2H delafossite YCuO2, temperature: 300; r²SCAN+U; lattice thermal conductivity along the c axis at 300 K (BTE, r2SCAN+U): 29.84 W/(m K)